Simulation summary

compound & symmetry & functional & result \\
\hline
KMg6(P3O10)(P2O7)2 & P21/m & r²SCAN & mean Bader basin volume V$_{Bader}$ of K 18.7 Å3; mean Bader basin volume V$_{Bader}$ of Mg 4.9 Å3; mean Bader basin volume V$_{Bader}$ of P 2.7 Å3; mean Bader basin volume V$_{Bader}$ of O 14.8 Å3 \\
hexagonal HfZrTi & P-6m2 & r²SCAN & mean Bader basin volume V$_{Bader}$ of Hf 21.2 Å3; mean Bader basin volume V$_{Bader}$ of Zr 24.0 Å3; mean Bader basin volume V$_{Bader}$ of Ti 17.4 Å3 \\
monoclinic NaSr$_{2}$AcS$_{4}$ & P2/m & r2SCAN+rVV10 & mean Bader basin volume V$_{Bader}$ of Na 9.9 Å3; mean Bader basin volume V$_{Bader}$ of Sr 18.8 Å3; mean Bader basin volume V$_{Bader}$ of Ac 24.7 Å3; mean Bader basin volume V$_{Bader}$ of S 36.2 Å3 \\
orthorhombic RbZnRhF$_{6}$ & Imma & r²SCAN & mean Bader basin volume V$_{Bader}$ of Rb 29.9 Å3; mean Bader basin volume V$_{Bader}$ of Zn 8.4 Å3; mean Bader basin volume V$_{Bader}$ of Rh 12.1 Å3; mean Bader basin volume V$_{Bader}$ of F 14.5 Å3 \\
Ca2NiP & Amm2 & r²SCAN & mean Bader basin volume V$_{Bader}$ of Ca 15.3 Å3; mean Bader basin volume V$_{Bader}$ of Ni 26.0 Å3; mean Bader basin volume V$_{Bader}$ of P 30.2 Å3 \\
trigonal La$_{6}$Al$_{2}$SiS$_{14}$ & P3 & r²SCAN & mean Bader basin volume V$_{Bader}$ of La 20.8 Å3; mean Bader basin volume V$_{Bader}$ of Al 5.0 Å3; mean Bader basin volume V$_{Bader}$ of Si 5.5 Å3; mean Bader basin volume V$_{Bader}$ of S 28.6 Å3 \\
monoclinic lanthanum tungsten nitride (LaWN$_{3}$) & C2/c & r²SCAN & mean Bader basin volume V$_{Bader}$ of La 19.5 Å3; mean Bader basin volume V$_{Bader}$ of W 12.7 Å3; mean Bader basin volume V$_{Bader}$ of N 16.9 Å3 \\
cubic U$_{2}$Ni$_{21}$B$_{6}$ & Fm-3m & r²SCAN & mean Bader basin volume V$_{Bader}$ of U 17.0 Å3; mean Bader basin volume V$_{Bader}$ of Ni 10.2 Å3; mean Bader basin volume V$_{Bader}$ of B 7.4 Å3 \\
TlBiCd2O6 & P21/c & r²SCAN & mean Bader basin volume V$_{Bader}$ of Tl 15.3 Å3; mean Bader basin volume V$_{Bader}$ of Bi 12.5 Å3; mean Bader basin volume V$_{Bader}$ of Cd 14.7 Å3; mean Bader basin volume V$_{Bader}$ of O 12.9 Å3 \\
K2AgLaCl6 & P21/c & r2SCAN+rVV10 & mean Bader basin volume V$_{Bader}$ of K 21.2 Å3; mean Bader basin volume V$_{Bader}$ of Ag 19.5 Å3; mean Bader basin volume V$_{Bader}$ of La 20.6 Å3; mean Bader basin volume V$_{Bader}$ of Cl 33.7 Å3 \\
monoclinic RhV$_{2}$S$_{6}$ & C2/m & r2SCAN+rVV10 & mean Bader basin volume V$_{Bader}$ of Rh 15.9 Å3; mean Bader basin volume V$_{Bader}$ of V 8.2 Å3; mean Bader basin volume V$_{Bader}$ of S 20.5 Å3 \\
orthorhombic Ag$_{3}$B$_{6}$O$_{10}$I & Pnma & r²SCAN & mean Bader basin volume V$_{Bader}$ of Ag 21.9 Å3; mean Bader basin volume V$_{Bader}$ of B 1.4 Å3; mean Bader basin volume V$_{Bader}$ of O 14.4 Å3; mean Bader basin volume V$_{Bader}$ of I 43.4 Å3 \\
tetragonal Mg$_{5}$AgIn$_{4}$ & P4/mmm & r²SCAN & mean Bader basin volume V$_{Bader}$ of Mg 7.8 Å3; mean Bader basin volume V$_{Bader}$ of Ag 32.4 Å3; mean Bader basin volume V$_{Bader}$ of In 36.7 Å3 \\
orthorhombic RbPu$_{2}$F$_{7}$ & Cmmm & r2SCAN+U & mean Bader basin volume V$_{Bader}$ of Rb 29.6 Å3; mean Bader basin volume V$_{Bader}$ of Pu 18.4 Å3; mean Bader basin volume V$_{Bader}$ of F 17.6 Å3 \\
monoclinic NaCeO(AsO$_{4}$) & C2/c & r²SCAN & mean Bader basin volume V$_{Bader}$ of Na 9.8 Å3; mean Bader basin volume V$_{Bader}$ of Ce 16.0 Å3; mean Bader basin volume V$_{Bader}$ of As 7.9 Å3; mean Bader basin volume V$_{Bader}$ of O 17.7 Å3 \\
orthorhombic Zr$_{3}$PdPt$_{2}$ZnAl$_{2}$ & Amm2 & r²SCAN & mean Bader basin volume V$_{Bader}$ of Zr 13.8 Å3; mean Bader basin volume V$_{Bader}$ of Pd 26.4 Å3; mean Bader basin volume V$_{Bader}$ of Pt 28.0 Å3; mean Bader basin volume V$_{Bader}$ of Zn 15.3 Å3; mean Bader basin volume V$_{Bader}$ of Al 9.4 Å3 \\
orthorhombic La$_{4}$ZnGeO & Cmcm & r²SCAN & mean Bader basin volume V$_{Bader}$ of La 25.9 Å3; mean Bader basin volume V$_{Bader}$ of Zn 35.5 Å3; mean Bader basin volume V$_{Bader}$ of Ge 38.7 Å3; mean Bader basin volume V$_{Bader}$ of O 12.9 Å3 \\
orthorhombic Li$_{2}$Ag$_{2}$Cl$_{5}$ & Ima2 & r²SCAN & mean Bader basin volume V$_{Bader}$ of Li 3.8 Å3; mean Bader basin volume V$_{Bader}$ of Ag 20.6 Å3; mean Bader basin volume V$_{Bader}$ of Cl 32.0 Å3 \\
monoclinic Eu$_{11}$Zn$_{6}$As$_{12}$ & C2/m & r2SCAN+rVV10 & mean Bader basin volume V$_{Bader}$ of Eu 20.4 Å3; mean Bader basin volume V$_{Bader}$ of Zn 16.0 Å3; mean Bader basin volume V$_{Bader}$ of As 31.0 Å3 \\
K2SnSi6O15 & P-1 & r²SCAN & mean Bader basin volume V$_{Bader}$ of K 20.5 Å3; mean Bader basin volume V$_{Bader}$ of Sn 9.6 Å3; mean Bader basin volume V$_{Bader}$ of Si 2.7 Å3; mean Bader basin volume V$_{Bader}$ of O 17.1 Å3 \\
K2Th2SnTe6 & C2/m & r2SCAN+rVV10 & mean Bader basin volume V$_{Bader}$ of K 23.0 Å3; mean Bader basin volume V$_{Bader}$ of Th 24.2 Å3; mean Bader basin volume V$_{Bader}$ of Sn 26.1 Å3; mean Bader basin volume V$_{Bader}$ of Te 51.5 Å3 \\
cubic magnesium monosulfide (MgS) & F-43m & r²SCAN & mean Bader basin volume V$_{Bader}$ of Mg 6.3 Å3; mean Bader basin volume V$_{Bader}$ of S 39.0 Å3 \\
La5NbN6 & C2/m & r²SCAN & mean Bader basin volume V$_{Bader}$ of La 19.8 Å3; mean Bader basin volume V$_{Bader}$ of Nb 11.3 Å3; mean Bader basin volume V$_{Bader}$ of N 14.7 Å3 \\
monoclinic BaLaCl$_{5}$ & C2/c & r2SCAN+rVV10 & mean Bader basin volume V$_{Bader}$ of Ba 26.4 Å3; mean Bader basin volume V$_{Bader}$ of La 19.7 Å3; mean Bader basin volume V$_{Bader}$ of Cl 28.7 Å3 \\
cubic CaCePt$_{4}$ & F-43m & r²SCAN & mean Bader basin volume V$_{Bader}$ of Ca 12.6 Å3; mean Bader basin volume V$_{Bader}$ of Ce 19.4 Å3; mean Bader basin volume V$_{Bader}$ of Pt 20.6 Å3 \\
HfZr2NiPd3As4 & Pm & r²SCAN & mean Bader basin volume V$_{Bader}$ of Hf 13.7 Å3; mean Bader basin volume V$_{Bader}$ of Zr 14.0 Å3; mean Bader basin volume V$_{Bader}$ of Ni 13.2 Å3; mean Bader basin volume V$_{Bader}$ of Pd 18.4 Å3; mean Bader basin volume V$_{Bader}$ of As 21.1 Å3 \\
tetragonal Cr$_{2}$MnSnN & P4/mmm & r²SCAN & mean Bader basin volume V$_{Bader}$ of Cr 11.6 Å3; mean Bader basin volume V$_{Bader}$ of Mn 11.6 Å3; mean Bader basin volume V$_{Bader}$ of Sn 24.1 Å3; mean Bader basin volume V$_{Bader}$ of N 10.6 Å3 \\
monoclinic La$_{2}$Ti$_{2}$SiO$_{9}$ & C2/m & r²SCAN & mean Bader basin volume V$_{Bader}$ of La 18.2 Å3; mean Bader basin volume V$_{Bader}$ of Ti 6.8 Å3; mean Bader basin volume V$_{Bader}$ of Si 2.8 Å3; mean Bader basin volume V$_{Bader}$ of O 13.5 Å3 \\
Pt5Al2Ge & Pbam & r²SCAN & mean Bader basin volume V$_{Bader}$ of Pt 19.4 Å3; mean Bader basin volume V$_{Bader}$ of Al 5.2 Å3; mean Bader basin volume V$_{Bader}$ of Ge 11.2 Å3 \\
MnPdAuZn & I-4m2 & r²SCAN & mean Bader basin volume V$_{Bader}$ of Mn 10.9 Å3; mean Bader basin volume V$_{Bader}$ of Pd 17.8 Å3; mean Bader basin volume V$_{Bader}$ of Au 20.5 Å3; mean Bader basin volume V$_{Bader}$ of Zn 11.7 Å3 \\
rhombohedral Ba$_{2}$YTaS$_{6}$ & R-3m & r2SCAN+rVV10 & mean Bader basin volume V$_{Bader}$ of Ba 28.6 Å3; mean Bader basin volume V$_{Bader}$ of Y 13.6 Å3; mean Bader basin volume V$_{Bader}$ of Ta 11.5 Å3; mean Bader basin volume V$_{Bader}$ of S 29.8 Å3 \\
monoclinic Ca$_{2}$Rh$_{2}$Zn$_{3}$Ga & Cm & r²SCAN & mean Bader basin volume V$_{Bader}$ of Ca 14.1 Å3; mean Bader basin volume V$_{Bader}$ of Rh 23.2 Å3; mean Bader basin volume V$_{Bader}$ of Zn 18.9 Å3; mean Bader basin volume V$_{Bader}$ of Ga 18.3 Å3 \\